Calculated properties

Crystal	Symmetry	System	Theory	Result
AlAsCaO	P6₃mc	calculated at 300 K	DFT (r2SCAN)	cubic forces at classical thermal displacements percent of harmonic 18; four phonon percent of heat carrying phonons scattering 8; tunnelling percent of conductivity 1
BiInO₃	Pnma	calculated at 300 K	DFT (r2SCAN)	cubic forces at classical thermal displacements percent of harmonic 17; four phonon percent of heat carrying phonons scattering 23; tunnelling percent of conductivity 20
CoMn2Ti2S8	C2/m	at 600 K	DFT (r2SCAN)	cubic forces at classical thermal displacements percent of harmonic 27; four phonon percent of heat carrying phonons scattering 11; tunnelling percent of conductivity 29
ordered MoSe₁.₅S₀.₅	P-6m2	calculated at 300 K	r²SCAN+rVV10	cubic forces at classical thermal displacements percent of harmonic 12; four phonon percent of heat carrying phonons scattering 2; tunnelling percent of conductivity 0.00
Fe₂(C₂O₄)(HPO₄)₂·2H₂O	P-1	calculated at 300 K	r²SCAN+U+rVV10	cubic forces at classical thermal displacements percent of harmonic 15
CrF₄Sn	C2/c	calculated at 300 K	r²SCAN+U	cubic forces at classical thermal displacements percent of harmonic 21; four phonon percent of heat carrying phonons scattering 12; tunnelling percent of conductivity 19
Ag₂BGaS₄	I-4	calculated at 300 K	DFT (r2SCAN)	cubic forces at classical thermal displacements percent of harmonic 19; four phonon percent of heat carrying phonons scattering 29; tunnelling percent of conductivity 15
Ca5Si2N6	C2/c	at 300 K	DFT (r2SCAN)	cubic forces at classical thermal displacements percent of harmonic 14; four phonon percent of heat carrying phonons scattering 20; tunnelling percent of conductivity 27